DFT results

| crystal | symmetry | method | vib. entropy (50 K) [J/(mol K)] | vib. entropy (100 K) [J/(mol K)] | vib. entropy (200 K) [J/(mol K)] | vib. entropy (298 K) [J/(mol K)] | vib. entropy (600 K) [J/(mol K)] | vib. entropy (1000 K) [J/(mol K)] | lab value |
|---|---|---|---|---|---|---|---|---|---|
| W(PO4)F | C2/c | r2SCAN+U | 11.9 | 35.7 | 84.7 | 126.7 | 221.9 | 303.8 | - |
| Mn₃NdBa₄O₁₂ | R3̄m | r2SCAN+U | 58 | 166 | 358 | 508 | 820 | 1066 | - |
| Ca(O₂)₂ (calcium superoxide) | P2/m | r2SCAN+rVV10 | 20.5 | 52.5 | 105.5 | 144.0 | 219.5 | 279.5 | - |
| Bi₅Y₃O₁₂ | I4̄3m | r²SCAN | 56 | 162 | 356 | 508 | 820 | 1068 | - |
| LiCuVO4 | Imma | r²SCAN | 5.6 | 26.6 | 79.8 | 126.7 | 230.3 | 314.3 | - |
| LaSeCl | Pnma | r2SCAN+rVV10 | 12.6 | 40.5 | 83.1 | 111.0 | 162.0 | 200.1 | - |
| WNa₂Te₄O₁₂ | C2/c | r²SCAN | 46 | 133 | 304 | 441 | 728 | 960 | - |
| Tb₂OS₂ | P2₁/c | r²SCAN | 13.5 | 44.5 | 101.0 | 143.0 | 224.5 | 287.0 | - |
| Mn2CoGa | Imm2 | r²SCAN | 6.8 | 31.6 | 81.6 | 117.2 | 184.0 | 234.4 | - |
| BeGeAsP | I2₁2₁2₁ | r²SCAN | 6.0 | 23.6 | 60.0 | 90.0 | 152.8 | 202.0 | - |
| MgSnN₂ (magnesium tin nitride) | I4̄2d | r²SCAN | 4.0 | 15.6 | 43.2 | 68.8 | 127.2 | 175.2 | - |
| Co₂CaSi₂ | I4/mmm | r²SCAN | 3.5 | 23.0 | 71.5 | 111.5 | 192.0 | 254.0 | - |
| Sr₂MgB₂O₆ | C2/m | r²SCAN | 10 | 46 | 125 | 192 | 341 | 469 | - |
| NbZr₃C₄ | R3̄m | r²SCAN | 4.8 | 27.2 | 84.8 | 138.4 | 256.8 | 354.4 | - |
| YCo(CN)₆ (yttrium hexacyanocobaltate) | P6₃/mmc | r²SCAN | 25 | 80 | 185 | 272 | 458 | 612 | - |
| tavorite lithium iron hydroxyphosphate (LiFe(PO4)(OH)) | - | r2SCAN+U | 4.5 | 23.4 | 75.6 | 125.1 | 241.2 | 342.0 | - |
| PrKTe₄ | P4/nbm | r2SCAN+rVV10 | 52.8 | 126.6 | 220.8 | 278.4 | 381.6 | 457.8 | - |
| GaOF | P4₁2₁2 | r²SCAN | 3.6 | 13.8 | 37.8 | 58.5 | 103.2 | 139.8 | - |
| MnLa₄Si₃O₁₃ | P6₃ | r2SCAN+U | 29 | 111 | 281 | 420 | 722 | 974 | - |
| P2TeO7 | P-1 | r2SCAN+rVV10 | 14 | 45 | 111 | 168 | 300 | 415 | P2TeO7 (phase not stated): standard entropy 174 J/(mol K) (298 K) |
| Ir₂LaGe₂ | P4/nmm | r²SCAN | 23.5 | 70.0 | 141.0 | 187.5 | 272.5 | 336.0 | - |
| Nb₃CaO₈ | Cm | r²SCAN | 16 | 56 | 154 | 238 | 419 | 565 | - |
| Sb2Se | P-3m1 | r2SCAN+rVV10 | 26.1 | 61.8 | 108.3 | 137.1 | 188.7 | 226.8 | - |
| TiMnCs₂Se₄ | Fddd | r2SCAN+rVV10 | 80.8 | 168.0 | 282.4 | 356.0 | 492.0 | 592.8 | - |
| RuCu₂Ba₃O₉ | P3̄m1 | r²SCAN | 28 | 104 | 255 | 375 | 616 | 802 | - |
| NbOI₂ (niobium oxide diiodide) | C2 | r2SCAN+rVV10 | 20.0 | 53.2 | 104.0 | 138.8 | 204.4 | 254.4 | - |
| SrSe2 | I4/mcm | r2SCAN+rVV10 | 17.1 | 48.6 | 93.0 | 121.2 | 172.5 | 210.6 | - |
| CaGeF | R-3m | r²SCAN | 6.3 | 24.9 | 61.5 | 87.9 | 138.0 | 175.8 | - |
| Ru₂BaO₈ | C2/m | r²SCAN | 57 | 133 | 246 | 326 | 490 | 623 | - |
| double perovskite CoCa₂TeO₆ | - | r2SCAN+U | 8 | 42 | 122 | 192 | 343 | 465 | - |
| FeMoGe | F4̄3m | r²SCAN | 3.0 | 16.8 | 49.8 | 75.3 | 124.5 | 162.0 | - |
| InVO4 | Cmcm | r²SCAN | 7.8 | 28.8 | 75.6 | 115.2 | 202.2 | 274.2 | - |